BiMg2O2(PO4) in Pnma by DFT (r2SCAN) -> electron polaron coupling constant α 4.13, polaron binding energy E_pol (electron) 233 meV, average LO phonon energy 53 meV
Sc2Rh5AlB2 in P4/mbm by r2SCAN + spin-orbit coupling (remark: The undoped crystal's own electrons and holes change the coefficient by 10 μV/K or more up to 10²¹ per cm³ at 300 K, up to 10²¹ at 600 K and up to 10²¹ at 900 K, and the second set's often at heavier doping and lower temperature too. Those values hang on the overlap, and on giving electrons and holes the same relaxation time. r2SCAN can close a real gap. HSE06 gives these bands no gap) -> thermoelectric power of the undoped crystal at 300 K 26 uV/K, thermoelectric power of the undoped crystal at 600 K 34 uV/K, thermoelectric power of the undoped crystal at 900 K 28 uV/K
Li2Cr3WO8 in Cc by r2SCAN+U -> magnetic moment at the W site 0.45 Bohr magnetons
TiSnO4 in P2/c, 1 + 1 superlattice by hybrid DFT (HSE06) -> median of the optical transition energies 8.468 eV
InGeSe3 in P-31m, at 300 K by r2SCAN+rVV10 -> median mean free path of heat-carrying phonons 52 nm, median heat-carrier speed 2.3 km s⁻¹, median lifetime of the phonons responsible for heat conduction 18 ps
Na2InGaTe4 in I-42m by DFT (r2SCAN) -> mass per unit volume 4.249 g/cm³, mean distance to the closest neighbouring atom 2.767 Å, lattice parameter along the a axis 6.234 Å, length of lattice vector c 14.90 Å, ⟨dNN⟩ (Na site, 4-fold coordination) 3.054 Å
Pt2InTe3 in P-3m1 by r2SCAN+rVV10 -> centroid of the occupied Te 5s PDOS (EF = 0) -12.15 eV, 5p orbital population per Te atom (occupied states) 4.1, centroid of the occupied Te 5p PDOS (EF = 0) -4.01 eV
K2HgBr2Cl2 in C2/m by DFT (PBEsol) (remark: doubtful) -> orientationally averaged effective hole mass (harmonic average) 1.305 m_e
Li3LaY2Se6 in C2/m by r2SCAN shifted to the HSE06 gap -> long-wavelength limit of the optical refractive index n∞ 2.45, clamped-ion dielectric permittivity ε(∞) 5.98, index of refraction at 589 nm 2.62, long-wavelength birefringence 0.096, optical birefringence at 589 nm 0.125, direct-transition absorption onset at α = 1 × 10⁴ cm⁻¹ 3.38 eV
YbCd2Sb2 in P-3m1 by r2SCAN + spin-orbit coupling (remark: The undoped crystal's own electrons and holes change the coefficient by 10 μV/K or more up to 10²¹ per cm³ at 300 K, up to 10²¹ at 600 K and up to 10²¹ at 900 K, and the second set's often at heavier doping and lower temperature too. Those values, of which some even have their sign reversed, hang on the overlap, and on giving electrons and holes the same relaxation time. r2SCAN can close a real gap) -> thermopower S (undoped, a direction, 300 K) -48 uV/K, thermopower S (undoped, a direction, 600 K) -70 uV/K, thermopower S (undoped, a direction, 900 K) -77 uV/K, thermopower S (undoped, c direction, 300 K) -26 uV/K, thermopower S (undoped, c direction, 600 K) -58 uV/K, thermopower S (undoped, c direction, 900 K) -72 uV/K
BaZnSnS4 in Fdd2, nickel dopant on a tin site, site 16b at 0.07 0.38 0.29, in the growth that favours it most by r2SCAN+rVV10 with HSE06 band edges (remark: further charges may be stable) -> formation energy (charge +3, Fermi level at VBM) 1.82 eV, formation energy (charge +2, Fermi level at VBM) 1.46 eV, formation energy (charge +1, Fermi level at VBM) 1.58 eV, formation energy (charge 0, Fermi level at VBM) 2.09 eV, formation energy (charge -1, Fermi level at VBM) 3.31 eV, formation energy (charge -2, Fermi level at VBM) 5.72 eV
SrCuInP2 in C2/m by DFT (r2SCAN) -> energy offset between the first and second valence bands 0.36 eV